Computed values

Ti4AlN2S in P-6m2 / HSE06 / lowest optical phonon at the zone centre (negative if imaginary) 131.1 cm⁻¹
monoclinic SrAl4O7(100)/tetragonal GeO2(100) interface / r²SCAN+rVV10 / work of separation 1.02 J/m² / shortest distance across 1.81 Å / interface dipole -2.45 eV